Computed values

Formula, Symmetry, Theory, Theoretical band gap [eV]
TiTa3N2Cl, "P-3m1, No. 164", PBE, 0.00
barium thorate (BaThO3), "I4/mcm, No. 140", HSE06, 5.06
L21 ScAg2In, -, LDA, 0.00
LiBaBr3, Pnma, HSEsol, 5.92